First-principles data

* P6̄m2 WN(101̄0)/Fm3̄m SnF₃(100) interface: r²SCAN+rVV10 closest atomic contact across the interface 2.25 Å, interface dipole Δ 0.09 eV